DFT results

compound, symmetry, case, expt., theory, remark, result
ZrMo2O8, C2/m, "interstitial O, in the growth that favours it most", -, r2SCAN+rVV10 with HSE06 band edges, -, formation energy with Fermi level in mid gap 2.37 eV
Bi4In2S9, P-3c1, electrons, -, HSE06+SOC, -, Seebeck coefficient at 300 K (doping 1e+18 per cm³) -375 μV/K; Seebeck coefficient at 300 K (doping 1e+19 per cm³) -187 μV/K; Seebeck coefficient at 300 K (doping 1e+20 per cm³) -56 μV/K; Seebeck coefficient at 300 K (doping 1e+21 per cm³) -40 μV/K
Sc-Ir-Ag compound Sc6Ir5Ag, "Immm, No. 71", -, -, r2SCAN meta-GGA, -, "electrons per atom (filled shells, Sc 3d) 1.9; band centre from the Fermi level (filled shells, Sc 3d) -2.80 eV; electrons per atom (filled shells, Ir 5d) 8.1; band centre from the Fermi level (filled shells, Ir 5d) -2.98 eV; electrons per atom (filled shells, Ag 4d) 9.7; band centre from the Fermi level (filled shells, Ag 4d) -5.78 eV"
ZnRh3O6 (zinc rhodium oxide), "Cmmm, No. 65", -, -, r2SCAN meta-GGA, -, interband ε2 (0.5 eV) 38; interband ε2 (0.75 eV) 21; interband ε2 (1 eV) 13; interband ε2 (1.25 eV) 10; interband ε2 (1.5 eV) 6.3; interband ε2 (2 eV) 2.5
Bi2O2Se(101) [I4/mmm]/AgCu2PS4(010) [Pmn2_1] interface, -, -, -, r2SCAN+rVV10 with HSE06 band edges, -, valence offset (film less substrate) 0.38 eV
LiAgSb2Se4, "P2/m, No. 10", -, -, r2SCAN shifted to the HSE06 gap, -, computed onset above band gap 0.77 eV; onset of direct absorption at 10 per μm 1.55 eV; direct absorption at 589 nm 36 per μm; efficiency of an ideal solar cell 0.5 μm thick by direct absorption 4.4 %
Ga6P3AsSb2, "P3m1, No. 156", -, -, r2SCAN meta-GGA, -, volume 23.4 Å³ per atom
Bi2Se3 (bismuth selenide), "R-3c, No. 167", "(0001) surface, 6.5 Å film", "bulk Bi2Se3 (tetradymite type, R-3m): band gap = 0.28 eV", HSEsol, -, computed smallest direct gap 1.460 eV
Ca-Mg-Cu compound Ca3MgCu, "P2_1/m, No. 11", -, -, r2SCAN meta-GGA, -, "electrons per atom (filled shells, Cu 3d) 9.9; band centre from the Fermi level (filled shells, Cu 3d) -2.98 eV"
Cs2CeCl6 (cesium cerium chloride), "P-3m1, No. 164", at 300 K, -, r2SCAN+rVV10, -, median free path (heat carriers) 5.3 nm; median speed (heat carriers) 1.5 km/s; median lifetime (heat carriers) 3.4 ps
Ta4WS8, P63/mmc, -, -, r2SCAN meta-GGA, -, states at Fermi level with spin-orbit coupling 0.10 per eV per atom; cohesive energy with spin-orbit coupling 5.82 eV/atom
Rb3NbSe3Te, "Cc, No. 9", -, -, r2SCAN meta-GGA, -, formation energy -1.25 eV per atom
Mn-Pt-Cu compound MnPt6Cu, "Fm-3m, No. 225", -, -, r2SCAN meta-GGA, -, shear modulus 82.7 GPa; Young's modulus 222 GPa; Poisson ratio 0.34; density 18.2 g/cm³; hydrostatic bulk modulus 233 GPa; universal anisotropy index 0.35
LaNiHg, Cmcm, -, -, r2SCAN meta-GGA, -, formation energy -0.43 eV per atom
BaLaGaO4, P212121, holes, -, HSE06+SOC, -, Seebeck coefficient at 600 K (doping 1e+18 per cm³) 762 μV/K; Seebeck coefficient at 600 K (doping 1e+19 per cm³) 564 μV/K; Seebeck coefficient at 600 K (doping 1e+20 per cm³) 367 μV/K; Seebeck coefficient at 600 K (doping 1e+21 per cm³) 183 μV/K
GdAt2Br, "C2/m, No. 12", -, -, r2SCAN+rVV10, -, energy above hull 24 meV/atom; density 6.27 g/cm³; formation energy with spin-orbit coupling -1.460 eV/atom
ordered Sn0.25Ge0.75S, "Pm, No. 6", electrons, -, r2SCAN+SOC, "The undoped crystal's own electrons and holes change the coefficient by 10 μV/K or more up to 10¹⁸ per cm³ at 900 K, and the second set's often at heavier doping and lower temperature too. Those values hang on the gap, and on giving electrons and holes the same relaxation time. r2SCAN usually makes a gap too narrow. HSE06 gives these bands a gap of 1.45 eV", Seebeck coefficient at 900 K (doping 1e+18 per cm³) -673 μV/K; Seebeck coefficient at 900 K (doping 1e+19 per cm³) -487 μV/K; Seebeck coefficient at 900 K (doping 1e+20 per cm³) -293 μV/K; Seebeck coefficient at 900 K (doping 1e+21 per cm³) -123 μV/K
CuCoFeF6 (copper cobalt iron fluoride), "P4_2nm, No. 102", at 300 K, -, r2SCAN+U, -, cubic forces at classical thermal displacements percent of harmonic 24; four phonon percent of heat carrying phonons scattering 18; tunnelling percent of conductivity 25
NbCoCu4, F-43m, -, -, PET-OMat-S (machine-learned potential), -, bulk modulus 164 GPa
Ga2GeSe, "I-42d, No. 122", -, -, r2SCAN meta-GGA, -, percent change of axes for 1 percent of volume (a) 0.34; percent change of axes for 1 percent of volume (c) 0.32
Ba2ZnGaN (barium zinc gallium nitride), "P2_1/m, No. 11", -, -, r2SCAN+rVV10, -, states at the Fermi level 0.42 per eV per atom
Zr2V3Bi, P63/mmc, "double counting: fixed, bands: pbesol, kelvin: 600", -, "PBEsol+DMFT at 600 K with a fixed double counting, paramagnetic", -, paramagnet's gap by DMFT 0.0 eV; paramagnet's largest lasting local moment along one axis by DMFT 0.38 μB; largest instantaneous local moment along one axis by DMFT 1.97 μB
Ba-La-Ag compound BaLaAg3, "Cmcm, No. 63", -, -, r2SCAN meta-GGA, -, "electrons per atom (filled shells, Ag 4d) 9.8; band centre from the Fermi level (filled shells, Ag 4d) -5.01 eV"
Cr1.5Ta1.5B4, Immm, random alloy, -, r2SCAN meta-GGA, -, volume 9.4 Å³ per atom